Eu [Cmme] by DFT-r2SCAN → volume of the unit cell 173.1 Å³, number of atoms in the cell 4, volume per atom 43.27 Å³
orthorhombic LaScO3 [Pnma] by SCAN → volume of the conventional unit cell 264.8 Å³, number of atoms in the cell 20
TaRhNiCu [I-4m2] by SevenNet-l3i5 (machine-learned potential) → unit-cell volume (Z = 2) 110.2 Å³, volume per atom 13.78 Å³
U2Cu4Sb5 [I4/mmm] by DFT-r2SCAN → volume of the unit cell 473.3 Å³, number of atoms in the cell 22
GaTi₄CN₂ [P6₃/mmc] by DFT-r2SCAN → unit cell volume 181.8 Å³, number of atoms in the cell 16
Ni₃Co₂Ca [P6/mmm] by DFT-r2SCAN → unit-cell volume (Z = 1) 82.68 Å³
NO₂B₂F₇ [C2/c] by r2SCAN+rVV10 → cell volume V 602.9 Å³, number of formula units Z 4, volume per atom 12.56 Å³
CaTiH4 [R-3m] by DFT-r2SCAN → volume of the unit cell (hexagonal axes) 169.1 Å³, number of formula units Z 3